Calculated properties

HISS run on monoclinic MgCd₂O₃ (Cc) finished: theoretical smallest direct gap = 2.807 eV
B3LYP run on tetragonal MgAu₂F₁₂ (P-4m2), P = 1.5 GPa finished: theoretical smallest direct gap = 3.500 eV